Computed values

Calculations on the 193Ir Mössbauer spectrum of Ti-Ir-Au compound Ti₃Ir₂Au (No. 123) with DFT (r2SCAN) yield an isomeric shift of iridium referred to Ir metal of 1.37 mm/s.